Calculated properties

DFT-PBEsol predicts that In₃AlNSb₃ (Amm2) has a cell volume V of 441.8 Å³ and a number of formula units Z of 2. DFT-PBEsol predicts that TiTa₆Nb₂ (P-3m1) has a unit cell volume (Z = 1) of 157.2 Å³. DFT (LDA) gives Ba₃InO (Pm-3m) a cell volume of 154.0 Å³, a number of atoms in the cell of 5 and a volume per atom of 30.80 Å³. PET-MAD-S 1.6 (machine-learned potential) predicts that RbIF₆ (R-3m) has a unit-cell volume (hexagonal axes, Z = 3) of 420.8 Å³. DFT (LDA) predicts that RbAlHf₂SO₅ (Pmmm) has a unit cell volume (10 atoms) of 156.3 Å³. PET-OMat-S (machine-learned potential) predicts that Li2GeWO6 (R-3) has a unit cell volume (hexagonal axes) of 296.8 Å³ and a number of formula units Z of 3. r2SCAN+rVV10 gives C16H48Ge4In2P2 (P-1) a cell volume V of 731.0 Å³, a number of formula units Z of 1 and a volume per atom of 10.15 Å³. DFT-PBE predicts that CrB-type SrGe (Cmcm) has a volume of the unit cell of 234.5 Å³, a number of atoms in the cell of 8 and a volume per atom of 29.31 Å³. DFT-PBEsol gives U₂Ru₃Al (P6₃/mmc) a cell volume of 196.8 Å³ and a number of atoms in the cell of 12. DFT-r2SCAN gives CuZr₂O₅ (P2₁2₁2₁) a unit cell volume of 393.9 Å³, a number of atoms in the cell of 32 and a volume per atom of 12.31 Å³. mBEEF gives Cs₂HgSe (Fm-3m) a cell volume (Z = 4) of 690.8 Å³ and a volume per atom of 43.18 Å³. DFT-r2SCAN gives Fe₇Al₃ (C2/m) a volume of the unit cell (20 atoms) of 246.2 Å³ and a volume per atom of 12.31 Å³. rev-vdW-DF2 gives GePbCSn (R3m) a unit-cell volume (hexagonal axes, Z = 3) of 290.8 Å³ and a volume per atom of 24.23 Å³. AM05 predicts that Ca₄SbAs (P4/mmm) has a volume of the conventional unit cell of 176.5 Å³ and a number of formula units Z of 1. PET-OMat-S+D3(BJ) (machine-learned potential) predicts that CuAgAl2C2O2Cl8 (P1) has a unit cell volume of 379.7 Å³ and a number of atoms in the cell of 16. DFT-r2SCAN predicts that CaMgNi2In4 (Amm2) has a conventional cell volume of 322.8 Å³ and a number of atoms in the cell of 16. DFT-r2SCAN predicts that Pr3Al4Si6 (P-3m1) has a volume of the unit cell (Z = 1) of 275.9 Å³ and a volume per atom of 21.22 Å³. DFT-r2SCAN predicts that Y2SnSiO7 (Cm) has a volume of the conventional unit cell (22 atoms) of 315.1 Å³. DFT-PBEsol gives CoMo₃ (C2/m) a unit cell volume (Z = 2) of 113.7 Å³. r2SCAN-L predicts that MgCd₃Se₃Te (Amm2) has a volume of the conventional unit cell of 478.5 Å³ and a number of formula units Z of 2. r2SCAN+rVV10 gives ZrSn₂ (Fddd) a unit-cell volume of 540.5 Å³ and a number of atoms in the cell of 24. DFT-PBEsol gives ordered Ta₁.₅Nb₂.₅Pt (Amm2) a cell volume V of 339.8 Å³ and a number of atoms in the cell of 20. DFT-r2SCAN gives VCu₂Zn (P4/mmm) a unit cell volume of 50.52 Å³, a number of atoms in the cell of 4 and a volume per atom of 12.63 Å³. GAM predicts that Ba₄BiTe₂Br (I4/mmm) has a conventional cell volume of 744.5 Å³, a number of atoms in the cell of 16 and a volume per atom of 46.53 Å³.